Computed values

Crystal  Symmetry  Functional  Calculated DD-RSH-CAM minimum direct gap minus fundamental gap [eV]
Sr3SiO  R-3c  DD-RSH-CAM with spin-orbit coupling  0.00